DFT results

r²SCAN gives ScTi<sub>2</sub>Ru<sub>3</sub> (P4/mmm) an ε<sub>2</sub>^inter(3 eV) of 29 and an ε<sub>2</sub>^inter(5 eV) of 14.

r²SCAN gives Ba2GdO4 (I4/mmm) an ε<sub>2</sub>^inter(0.5 eV) of 0.76, an ε<sub>2</sub>^inter(0.75 eV) of 2.7, an ε<sub>2</sub>^inter(1 eV) of 3.9, an ε<sub>2</sub>^inter(1.25 eV) of 1.9, an ε<sub>2</sub>^inter(1.5 eV) of 5.0 and an ε<sub>2</sub>^inter(2 eV) of 0.58.